First-principles data

At the r²SCAN+rVV10 level, BaTlLiBr4 in No. 11 shows a Vzz(Ba) of 6.10 ×10²¹ V/m², a (Vxx − Vyy)/Vzz at the Ba site of 0.79, a magnitude of the Ba quadrupole coupling constant of 34.8 MHz and a position of the highest-frequency peak in the barium NQR spectrum of 19.1 MHz.